Simulation summary

Within r²SCAN+rVV10, Sr3Bi2O (Cmcm) is found to have a wavelength of the reflectance dip of 460 nm and a reflectivity at the bottom of the spectral dip of 21 %.